DFT results

Crystal & Space group & Method & Result \\
\hline
NiPdCu2 & P4/mmm, tetragonal & r2SCAN meta-GGA & unscreened free-carrier plasma energy ħω_p 4.91 eV; minimum unscreened plasma energy over polarizations 4.35 eV; plasmonic figure of merit −ε′/ε″ at 633 nm 0.60; solar absorptance at zero transmittance 31 %; visible light transmission (VLT) through a 10 nm film 25 %; hyperbolic spectral bandwidth Δ(ħω) 0.00 eV \\
Ta4Mo & I4/m, tetragonal & r2SCAN meta-GGA & ε2 at 3 eV excluding the intraband (Drude) term 19; ε2 at 5 eV excluding the intraband (Drude) term 16 \\
MgGaSi & Pnma, orthorhombic & r2SCAN meta-GGA & plasma energy 5.79 eV; vF,rms 9.23 ×10⁵ m/s; ρλ 15.0 ×10⁻¹⁶ Ω m²; minimum unscreened plasma frequency 3.59 eV; largest principal value of ωp 7.13 eV; best-axis ρλ 10.6 ×10⁻¹⁶ Ω m² \\
jeremejevite Al6(BO3)5F3 & - & HSE06 hybrid DFT & calculated smallest valence-to-conduction band separation at the same k-point 8.28 eV; calculated Eg^SOC 8.22 eV \\